Computed values

optB86b-vdW predicts that Ir2Co4AlGa5 (I4/mmm) has a net magnetic moment of 0.08 μB per atom. r²SCAN predicts that V6Al2C (Immm) has an elastic constant (C11) of 301 GPa, an elastic constant (C12) of 112 GPa, an elastic constant (C13) of 121 GPa, an elastic constant (C22) of 234 GPa, an elastic constant (C23) of 124 GPa and an elastic constant (C33) of 254 GPa. r²SCAN gives ScPdCuAu (No. 216) an electrons per atom (filled shells, Au 5d) of 9.6 and a band centre from the Fermi level (filled shells, Au 5d) of -5.32 eV. r²SCAN predicts that Np-237 Moessbauer spectrometry of K2Sr2NpO6 (No. 12) has an isomer shift against NpAl2 (Np) of -60 mm/s. r2SCAN+rVV10 predicts that amorphous germanium-tellurium-selenium (26 at.% Ge, 22 at.% Te and 52 at.% Se) (remark: a learned potential made the glass; this method failed its lab check; its conductivities tend to be low) has a Allen-Feldman thermal conductivity (600 K) of 0.127 W/(m K). r²SCAN gives Al3O4F (No. 9) a bulk over shear modulus of 1.65, a longitudinal sound speed of 9.84 km/s, a transverse sound speed of 5.70 km/s, a mean sound speed of 6.32 km/s, a Debye temperature of 907 K and a minimum lattice thermal conductivity of 2.7 W/(m K). r²SCAN gives Na2Er2B2TeO10 (No. 14) (remark: 4f levels left out) an energy above hull of 0.0 meV/atom, a density of 5.71 g/cm³ and a formation energy with spin-orbit coupling of -2.666 eV/atom. r2SCAN+SOC gives CoPt2 (No. 139) an orbital moments (spins along c, Co) of 0.070 μB, an orbital moments (spins along c, Pt) of 0.057 μB, an orbital moments (spins along a, Co) of 0.017 μB and an orbital moments (spins along a, Pt) of 0.058 μB. r²SCAN predicts that the (112) surface of Fe8Al2Si (C2/m) (ending in Fe8Al2Si over Fe8Al2Si) has a tensile surface stress averaged over directions of 1.9 N/m. r2SCAN+U shifted to the HSE06 gap gives Li3V2O4F2 (No. 11) a refractive index at long wavelengths of 2.04, an electronic permittivity of 4.15, a refractive index at 589 nm of 2.73, a birefringence at long wavelengths of 0.552, a birefringence at 589 nm of 1.594 and an onset of direct absorption at 1 per μm of 1.83 eV. r²SCAN predicts that Mg6Au5Zn (No. 71) has a states at Fermi level with spin-orbit coupling of 0.27 per eV per atom. r2SCAN+rVV10 gives amorphous 93HfO2-7GeO2 (mol%) (remark: a learned potential made the glass) a Cahill-Pohl minimum thermal conductivity at 300 K of 0.87 W/(m K), a Cahill-Pohl minimum thermal conductivity at high temperature of 0.96 W/(m K), a longitudinal speed of sound of 4.53 km/s and a transverse speed of sound of 2.38 km/s. r²SCAN predicts that ordered Hf0.5Ti0.5CoIrGa (No. 115) has a states at the Fermi level of 0.30 per eV per atom. r2SCAN+U predicts that NiCoP2O7 (C2) has an energy above hull of 10 meV/atom and a density of 4.12 g/cm³. r²SCAN predicts that K2EuBe2F8 (No. 166) has a mean electron effective mass of 0.60 electron masses. r2SCAN with HSE06 band edges predicts that Cl on O's site in Y2O2Te (I4/mmm) has a transition level above valence band (+1/0) of 1.60 eV and a transition level below conduction band (+1/0) of 0.05 eV. r²SCAN predicts that a Hf atom occupying a Ti lattice site (Hf_{Ti}) (site 1 of 3) in Ti4Ni3 (No. 148) (1-in-16 replacement) has a substitution energy of 0.69 eV. r²SCAN predicts that Ru2GaAs (No. 123) has a permittivity at 633 nm (ε1) of 12 and a permittivity at 633 nm (ε2) of 16. r²SCAN gives Pr5Ni19 (R-3m) (remark: 4f moments left out) a log moment slope with log volume of 1.83 and a hydrostatic bulk modulus of 140 GPa. r2SCAN+rVV10 with HSE06 band edges predicts that cubic CdSe(100) deposited on NiO(100) has a valence offset (film less substrate) of 0.57 eV and a conduction offset (film less substrate) of -2.67 eV. r2SCAN+rVV10 gives TaReS3Te (No. 156) a volume of 19.8 Å³ per atom. r²SCAN predicts that ordered Sn2Ge0.5Si0.5C (No. 6) has a lattice constant a of 6.441 Å, a lattice constant b of 3.932 Å, a lattice constant c of 7.108 Å, a density of 5.531 g/cm³, a mean distance to the nearest neighbour of 2.138 Å and a β of the conventional cell of 90.83 °. r2SCAN+rVV10 predicts that Cd2P2Se6 (R-3) has an elastic constant (C11) of 86.5 GPa, an elastic constant (C12) of 30.8 GPa, an elastic constant (C13) of 9.6 GPa, an elastic constant (C33) of 28.6 GPa, an elastic constant (C44) of 8.9 GPa and an elastic constant (C14) of -0.3 GPa. r2SCAN with HSE06 band edges gives a N atom occupying an O lattice site (N_{O}) in BaNiO2 (No. 63) (at the defect's most favorable μ limit) a formation energy with Fermi level at valence band top (charge +1) of 2.76 eV, a formation energy with Fermi level at valence band top (charge 0) of 1.89 eV and a formation energy with Fermi level at valence band top (charge -1) of 3.49 eV. PET-OMat-S (machine-learned potential) gives ordered Cd0.8Hg0.2S0.8Te0.2 (No. 44) (-1% (001) biaxial strain) an energy relative to the unstrained cell of 0.784 meV/atom and a mean in-plane stress, positive in tension of -0.447 GPa. r²SCAN gives Na2Mn2SnS6 (No. 12) a band centre from the valence band top (filled shells, S 3p) of -2.49 eV. r²SCAN predicts that ordered BaS0.5Se0.5 (No. 166) (remark: without LO-TO splitting) has a highest zone-center phonon frequency of 190 cm⁻¹. r2SCAN+SOC predicts that n-type carriers in Th3P4 (No. 220) (remark: The undoped crystal's own electrons and holes change the coefficient by 10 μV/K or more up to 10¹⁹ per cm³ at 600 K and up to 10¹⁹ at 900 K, and the second set's often at heavier doping and lower temperature too. Those values hang on the gap, and on giving electrons and holes the same relaxation time. r2SCAN usually makes a gap too narrow. HSE06 gives these bands a gap of 0.55 eV) has a Seebeck coefficient at 300 K (doping 1e+18 per cm³) of -416 μV/K, a Seebeck coefficient at 300 K (doping 1e+19 per cm³) of -225 μV/K, a Seebeck coefficient at 300 K (doping 1e+20 per cm³) of -76 μV/K and a Seebeck coefficient at 300 K (doping 1e+21 per cm³) of -26 μV/K. r2SCAN+rVV10 predicts that C14H30N2O14 (No. 2) has a mean Bader charge (C) of 0.76 e, a mean Bader charge (H) of 0.30 e, a mean Bader charge (O) of -1.25 e and a mean Bader charge (N) of -1.10 e. r²SCAN gives La2GeWO8 (I-4) an energy above hull of 0.0 meV/atom, a cohesive energy of 6.47 eV/atom, a density of 6.70 g/cm³ and a formation energy with spin-orbit coupling of -2.930 eV/atom. PBEsol predicts that ordered Hf0.5Zr1.5Pd (No. 99) has a lowest optical phonon at the zone centre (negative if imaginary) of 71.67 cm⁻¹. r²SCAN predicts that Ti3Pt4Bi2Sb2 (No. 121) (600 K) has a lattice thermal conductivity (a) of 4.7 W/(m K), a lattice thermal conductivity (b) of 4.7 W/(m K) and a lattice thermal conductivity (c) of 4.4 W/(m K).